Computed values

At the DFT-HSE06 level, Cd4PbTe5 [R-3m] (at 4.5 GPa) shows a calculated Eg of 0.00 eV.
According to DFT-r2SCAN, Y6GeP2Se3 [C2/m] has a shear modulus of 54.6 GPa, a Young modulus of 134 GPa, a Poisson's ratio σ of 0.23, a density ρ of 5.23 g/cm^3, a bulk modulus B of 81.2 GPa and a universal anisotropy index (5G_V/GR + KV/KR − 6) of 0.57.